First-principles data

Calculations on GeMn3Ti2 (space group R-3m) with r2SCAN yield a local magnetic moment on Ti of -0.68 μB. Calculations on BaGa2MgRh (space group P4/mmm) with r2SCAN yield a local magnetic moment on Ba of 0.08 μB and a local magnetic moment on Rh of 0.13 μB. With r2SCAN, we obtain for Bi2CuO12Se4 (space group P21/c) a local magnetic moment on Cu of 0.67 μB. With r²SCAN+U+rVV10, we obtain for Cl8KMnSn2 (space group P-1) a local magnetic moment on Mn of 3.77 μB.